{"formula": "PbInFeF6", "sg": "P3m1", "xc": "r²SCAN", "cell volume V (9 atoms) [Å³]": 135.4, "volume per atom [Å³]": 15.04}
{"formula": "triclinic AgCuGa2Te3Se", "sg": "P1, #1", "xc": "HSE06", "unit cell volume (8 atoms) [Å³]": 222.1}
{"formula": "Ruddlesden-Popper Eu2TiO4", "xc": "r²SCAN", "unit cell volume (Z = 2) [Å³]": 185.9}
{"formula": "rhombohedral ZnCrF6", "sg": "R-3, #148", "xc": "r2SCAN+U", "cell volume (hexagonal axes, Z = 3) [Å³]": 286.6}
{"formula": "orthorhombic scandium(III) selenide (Sc2Se3)", "sg": "Pnma, #62", "xc": "rev-vdW-DF2", "volume of the conventional unit cell [Å³]": 423.3, "number of atoms in the cell": 20}
{"formula": "delafossite CuRhO2", "sg": "R-3m, #166", "xc": "r²SCAN", "unit cell volume (hexagonal axes) [Å³]": 140.4, "number of formula units Z": 3, "volume per atom [Å³]": 11.70}
{"formula": "tetragonal Mg5S4Te", "sg": "I-4, #82", "xc": "LDA", "volume of the conventional unit cell [Å³]": 484.4, "number of formula units Z": 2, "volume per atom [Å³]": 24.22}
{"formula": "PdNb2Se6", "sg": "C2/m", "xc": "rVV10", "volume of the conventional unit cell (Z = 2) [Å³]": 413.2, "volume per atom [Å³]": 22.96}